Computed values

crystal	space group	method	result
Au2Ag2Ga	C2/c	GGA-PBEsol	unit-cell volume 331.8 Å³; number of formula units Z 4; volume per atom 16.59 Å³
tetragonal BaZn$_{2}$AlSn	No. 107	GGA-PBEsol	unit cell volume (10 atoms) 232.8 Å³
CuAl2-type dichromium boride	-	PET-OMAD-S (machine-learned potential)	conventional cell volume (12 atoms) 109.5 Å³
cubic AlLa	No. 221	r²SCAN	volume of the unit cell 55.38 Å³; number of formula units Z 1; volume per atom 27.69 Å³
VFe6Ni7	P4/mmm	GGA-PBEsol	unit cell volume 151.7 Å³; number of atoms in the cell 14
rhombohedral Ba$_{3}$NiO$_{4}$	No. 167	rigid-ion Morse (force field)	cell volume (hexagonal axes, 48 atoms) 909.0 Å³; volume per atom 18.94 Å³
monoclinic HfTi$_{2}$Se$_{6}$	No. 12	GGA-PBEsol	conventional cell volume (Z = 2) 412.9 Å³; volume per atom 22.94 Å³
NbTeBr3	P2/c	r2SCAN+D4	unit cell volume (Z = 4) 611.0 Å³
half-Heusler MgPtSb	F-43m	LDA	unit cell volume (Z = 4) 240.5 Å³
orthorhombic yttrium fluorosulfide	No. 63	r²SCAN	volume of the conventional unit cell 247.2 Å³; number of atoms in the cell 12
CdHgTe2	P3m1	GGA-PBE	unit cell volume (4 atoms) 145.4 Å³; volume per atom 36.35 Å³
tetragonal KLaTi$_{2}$O$_{6}$	No. 121	GGA-PBE	cell volume (Z = 2) 243.2 Å³
tetragonal Pd$_{5}$Ge$_{7}$	No. 107	GGA-PBEsol	cell volume V 409.7 Å³; number of atoms in the cell 24
tetragonal Ra$_{4}$Ba	No. 87	r²SCAN	volume of the conventional unit cell (Z = 2) 709.4 Å³; volume per atom 70.94 Å³
tetragonal ZnAl$_{2}$SiAs$_{4}$	No. 121	r²SCAN	cell volume 354.9 Å³; number of atoms in the cell 16
tetragonal Nb$_{2}$CrZn	No. 123	HSE06	volume of the conventional unit cell (4 atoms) 61.49 Å³